According to GGA-PBEsol, the (111) surface of L12 Pd3Au in Pm-3m (9.1 Å film) has a specific surface energy of 1.5 J m⁻².
According to r²SCAN, Bi2ZnO6 in P4_2/mnm, #136 has a volume of 13 A^3/atom.
According to PBE0, triclinic NdBO3 has a density of 5.43 g/cm^3 and an energy above the lowest-energy combination of other phases of 13 meV atom⁻¹.
At the HSE level, CsPbI3 in P6_3/mmc, #194 shows a calculated smallest direct gap of 3.22 eV.